DFT results

C14H14ClNO6 (#2) by r2SCAN+rVV10 → energy above the convex hull 237 meV atom⁻¹, cohesive energy Ec 4.93 eV per atom, mass per unit volume 1.64 g cm⁻³
ordered Rb0.6Li0.4F (#139) by DFT-r2SCAN → energy above the convex hull 11 meV atom⁻¹, cohesive energy Ec 3.96 eV per atom, mass per unit volume 3.77 g cm⁻³
Li3CuO3 (#136) by DFT-r2SCAN → energy above the convex hull 0.0 meV atom⁻¹, cohesive energy Ec 4.08 eV per atom, mass per unit volume 3.29 g cm⁻³; vs expt.: density 3.17 g/cm³ (Li3AuO3 type, powder)
Ra2AlH7 (C2/c) by DFT-r2SCAN → energy above the convex hull 0.0 meV atom⁻¹, cohesive energy Ec 2.76 eV per atom, mass per unit volume 5.26 g cm⁻³, formation energy per atom including spin-orbit coupling -0.476 eV per atom
ErYO2(CN2) (#156) by DFT-r2SCAN (remark: 4f levels left out) → energy above the convex hull 1 meV atom⁻¹, mass per unit volume 5.70 g cm⁻³
Cs3CaPb2Cl9 (P-3m1) by r2SCAN+rVV10 → energy above the convex hull 23 meV atom⁻¹, cohesive energy Ec 3.60 eV per atom, mass per unit volume 3.81 g cm⁻³, formation energy per atom including spin-orbit coupling -2.057 eV per atom
Cs3P7 (P41) by r2SCAN+rVV10 → energy above the convex hull 0.0 meV atom⁻¹, cohesive energy Ec 3.27 eV per atom, mass per unit volume 3.02 g cm⁻³
Li6V2O7 (#2) by r2SCAN+U → energy above the convex hull 22 meV atom⁻¹, mass per unit volume 3.17 g cm⁻³
MnTiTaO6 (P42nm) by r2SCAN+U → energy above the convex hull 15 meV atom⁻¹, mass per unit volume 6.41 g cm⁻³, formation energy per atom including spin-orbit coupling -2.893 eV per atom
Cs3GdSb2O6 (#164) by DFT-r2SCAN → energy above the convex hull 0.0 meV atom⁻¹, cohesive energy Ec 4.46 eV per atom, mass per unit volume 5.49 g cm⁻³, formation energy per atom including spin-orbit coupling -2.104 eV per atom
Lu2CAt2 (#164) by r2SCAN+rVV10 → energy above the convex hull 0.0 meV atom⁻¹, mass per unit volume 9.78 g cm⁻³, formation energy per atom including spin-orbit coupling -0.875 eV per atom, N(EF) including spin-orbit coupling 0.15 per eV per atom
CsKNiI4 (P21/m) by r2SCAN+U+rVV10 → energy above the convex hull 30 meV atom⁻¹, mass per unit volume 4.25 g cm⁻³, formation energy per atom including spin-orbit coupling -1.077 eV per atom